S3Sb4SeTe2, substitutional Sn on the Sb site (site 3 of 4) in a sheet, sublattice concentration 1/16; PBEsol; maximum local spin moment: 0.106 Bohr magnetons